Calculations on Mg2PtO4 in #74 with HSE06 yield a theoretical band gap of 2.9 eV.
With HSE06, we obtain for Sm3WO6(BO3) in #173 an ε_inf of 3.93, a RI of 1.98, a double refraction of 0.020, a sub-bandgap reflectance of 0.108 and an electronic polarizability α_e of 20.6 Å³ per formula unit.
With HSE06, we obtain for K2SnH5F in #107 a theoretical E_g^dir of 2.994 eV and a median ħω of optical transitions of 8.493 eV.
With r²SCAN, we obtain for FePd3Cu2 in #65 a local magnetic moment on Fe of 3.47 μ_B.
With r²SCAN, we obtain for Ra3In4O9 in #166 a minimum In–O interatomic distance of 2.13 angstrom and a minimum Ra–O interatomic distance of 2.78 angstrom.
Calculations on SrHgF5 in C2/c with r²SCAN shifted to the HSE06 gap yield a refractive index along the c axis at 589 nm of 0.76, a RI (589 nm, ⊥ bc plane) of 1.18 and a n (E ∥ b, λ = 589 nm) of 1.91.
Calculations on Rb2PtAs2 in #63 with r²SCAN+rVV10 and r²SCAN yield an effective LO phonon energy ħω_LO of 13 meV.
Calculations on ZrRuGa in #189 with r²SCAN yield an elastic stiffness C11 of 308 GPa, an elastic stiffness C12 of 123 GPa, an elastic stiffness C13 of 127 GPa, an elastic stiffness C33 of 258 GPa and an elastic stiffness C44 of 124 GPa.
With r²SCAN, we obtain for LuYMgSnO6 in #7 a ΔE_f of -3.1 eV atom⁻¹.
Calculations on Tl-2212 (Tl2Ba2CaCu2O8) with vdW-DF2 yield a longitudinal sound speed of 4.46 km/s, a transverse acoustic velocity of 2.46 km/s and a θ_Debye of 322 K. Experimentally, it has a Debye temperature of 254 K (Tl-2212, polycrystal, calorimetric, low-temperature limit, low-temperature specific heat).
Calculations on C20H20N4O18Tb2 in #2 with r²SCAN+rVV10 yield an incompressibility of 28 GPa.
Calculations on Li2FeAlO4 in Pc with HSE06 yield a theoretical min. direct gap of 4.79 eV.
Calculations on the S(O)–Sn(Zn) complex in ZnO with r²SCAN yield a lowest energy found at a separation of 3.23 Å relative to the nearest-neighbor pair (charge state +2) of -0.20 eV, a lowest energy found at a separation of 3.79 Å relative to the nearest-neighbor pair (charge state +2) of -0.04 eV and a lowest energy found at a separation of 4.57 Å relative to the nearest-neighbor pair (charge state +2) of 0.00 eV.
Calculations on Al2BiAs in #122 with r²SCAN+D3 yield an average sound velocity v_m of 2.84 km/s, a highest acoustic velocity v_max over all propagation directions of 4.80 km/s, a slowest speed of sound in any crystal direction of 2.10 km/s, a Z_ac (polycrystalline) of 23.7 MRayl and a minimum lattice thermal conductivity at 300 K (Cahill model) of 0.57 W/m-K.
With r²SCAN, we obtain for SrMg4Au(100) surface in #51 (Mg termination above Mg and Mg) a WF of 3.5 eV.
With r²SCAN shifted to the HSE06 gap, we obtain for HP2-SiS2 a refractive index in the long-wavelength limit of 2.18, an ε_inf of 4.76, a refractive index at 589 nm of 2.25, a Δn(λ → ∞) of 0.075, a birefringence at 589 nm of 0.080 and an Abbe number of 23.
Calculations on Cs2LiAlCl6 in Fm-3m with DD-RSH-CAM yield a theoretical band gap of 7.1 eV.
With r²SCAN, we obtain for Ru2ZrAl in #225 a R(450 nm) of 37 %, a R(550 nm) of 51 %, a R(633 nm) of 49 % and a R(650 nm) of 48 %.
With LDA, we obtain for 3C-SiC (sheared by +1.5% between the [110] and [001] axes) an E(ε) − E(0) of 1.808 meV per atom and a τ of 3.816 GPa.
With r²SCAN, we obtain for TaFe6P4 in P-6m2 a principal EFG component V_zz at the Ta site of -3.41 ×10²¹ V/m², a η of the EFG at Ta of 0.00, a Ta quadrupolar coupling constant C_Q (absolute value) of 262 MHz and a Ta NQR frequency ν_NQR (highest line) of 56.1 MHz.
Calculations on Cu4TiTe4 in I-42m (+1.5% uniaxial strain along [110], other dimensions held) with r²SCAN yield a lowest zone-center optical phonon frequency (negative if imaginary) of 63.84 cm^-1, an orientationally averaged electronic relative permittivity ε_r,∞ of 11.69 and a zero-frequency electronic refractive index (directional average) of 3.420.
Calculations on GeNb2Se6 in #12 with r²SCAN+rVV10 yield a R(450 nm) of 37 %, a R(550 nm) of 36 %, a R(633 nm) of 37 % and a R(650 nm) of 38 %.
Calculations on CaBiSbO6 in #163 with r²SCAN yield an incompressibility of 100 GPa.
Calculations on CaScBi in #139 with r²SCAN+rVV10 yield a Ca 3d partial density of states at the Fermi level per eV per Ca atom of 0.27, a Sc 3d partial density of states at the Fermi level per eV per Sc atom of 0.92, a Bi 6s partial density of states at the Fermi level per eV per Bi atom of 0.004 and a Bi 6p partial density of states at the Fermi level per eV per Bi atom of 0.055.
Calculations on the Fe(Ru) defect in MgLa4Ru in #216 (on 1 of 4 sublattice sites) with BEEF-vdW (remark: doubtful: it includes the strain energy of another functional's geometry) yield an energy of substitution of 1.2 eV.
Calculations on Ca5AgCl12 in #12 with r²SCAN+rVV10 yield a net magnetization of 0.1 Bohr magnetons per atom.
With WC, we obtain for Sc2InYN4 in #166 an electron band mass of 0.38 m_e.
With PBEsol+DMFT, we obtain for Mn3As2O8 in #2 (remark: not the ground state) a theoretical band gap of 3.3 eV.
With HSE06, we obtain for the Se(Br) defect in SrBiO2Br in #63 an E(+/0) - E_VBM of 0.58 eV, an E_CBM - E(+/0) of 3.68 eV, an E(0/−) - E_VBM of 1.17 eV and an E_CBM - E(0/−) of 3.08 eV.
With r²SCAN, we obtain for Ba2Pt2Sn in #71 a principal EFG component V_zz at the Ba site of -12.5 ×10²¹ V/m², a η of the EFG at Ba of 0.51, a Ba quadrupolar coupling constant C_Q (absolute value) of 71.4 MHz, a Ba NQR frequency ν_NQR (highest line) of 37.2 MHz, a principal EFG component V_zz at the Sn site of -7.03 ×10²¹ V/m² and a η of the EFG at Sn of 0.02.
With r²SCAN, we obtain for Ni3PdSi4 in #25 an elastic stiffness C44 of 115 GPa, an elastic stiffness C55 of 120 GPa and an elastic stiffness C66 of 118 GPa.
With r²SCAN, we obtain for TaNiRuPd in #47 an incompressibility of 251 GPa.